Computed values

[r²SCAN+rVV10] C9H9ClCuN5(011) surface (space group P-1), outermost layer H, subsurface a half-occupied layer of H and C: E_surf = 0.13 J m⁻²
[r²SCAN+rVV10] Pd2La3KTe3 (space group P-3m1): mean atomic volume = 31.9 Å^3/atom